DFT results

Q: What does GGA-PBE give for GeSiO4 (Imm2)?
A: The cell volume V (24 atoms) is 461.4 Å³.

Q: What does HSE give for Ag4Zn2Al (Cmmm)?
A: The cell volume V (14 atoms) is 245.6 Å³.